Calculations on rhombohedral CdHgSeTe in R3m with PBEsol yield a lowest optical phonon frequency at Γ (imaginary shown as negative) of 25.31 cm-1, a direction-averaged CLTE at 300 K of 4.630 ppm/°C, a Grüneisen constant γ at 300 K of 0.496, a constant-pressure heat capacity (Cp) at 300 K of 97.48 J/(mol K) and an entropy (298.15 K) of 193.04 J/(mol K).
With r2SCAN, we obtain for La8Rh2Ir3 in C2/m a convex hull distance ΔE_hull of 31 meV/atom, an energy of cohesion of 5.59 eV atom⁻¹, a DOS at EF of 0.61 per eV per atom, a band-structure Sommerfeld coefficient γ_band of 18.8 mJ/(mol K²), a ρ of 7.82 g/cc and a formation energy per atom including spin-orbit coupling of -0.670 eV atom⁻¹.
Calculations on Sc8Sb4S3 in C2/m with r²SCAN, harmonic, at constant volume yield a lattice specific heat at 298 K in the harmonic approximation (r2SCAN) of 351 J/(mol K).
Calculations on triclinic Sr5La5CuNi4O20 in P1 with r²SCAN+U yield a convex hull distance ΔE_hull of 2 meV/atom, a DOS at EF of 0.016 per eV per atom, a band-structure Sommerfeld coefficient γ_band of 1.4 mJ/(mol K²) and a ρ of 6.37 g/cc.